Simulation summary

HSE06 predicts that monoclinic CoGe [C2/m, no. 12] has a cell volume V of 204.7 Å³ and a number of atoms in the cell of 16. r2SCAN+rVV10 predicts that Na2AuHgSbTe [P-6m2, no. 187] has a cell volume V (6 atoms) of 161.9 Å³. r2SCAN+rVV10 predicts that Sc4BiAs3 [Pm-3m, no. 221] has a cell volume V of 176.0 Å³ and a number of formula units Z of 1. GGA-PBE gives CoPt2NiSi4 [Pm, no. 6] a cell volume V (Z = 1) of 108.8 Å³. r2SCANh predicts that Mg3Be7H20 [P2_1, no. 4] has a cell volume V of 513.0 Å³ and a number of formula units Z of 2. GGA-PBEsol predicts that BiAlF6 [R-3, no. 148] has a cell volume V (hexagonal axes, Z = 3) of 343.3 Å³. r2SCAN-L gives B2 NiTi [Pm-3m] a cell volume V of 26.91 Å³ and a number of atoms in the cell of 2. r2SCAN+rVV10 gives Ni3CuCd4Zn4 [Amm2, no. 38] a cell volume V (Z = 2) of 346.1 Å³ and a volume per atom of 14.42 Å³.